DFT results

formula  space group  theory  result
Sr2PCl  R-3m  PET-OMat-S (machine-learned potential)  unit cell volume (hexagonal axes) 367.1 Å³; number of atoms in the cell 12; volume per atom 30.59 Å³
Heusler Ru2TiSn  Fm-3m  OFR2  unit cell volume 241.9 Å³; number of formula units Z 4
V4FePt5  No. 123  r2SCAN  volume of the unit cell 139.8 Å³; number of atoms in the cell 10
Ba2Sr4TiO8  No. 139  r2SCAN  conventional cell volume (Z = 2) 542.3 Å³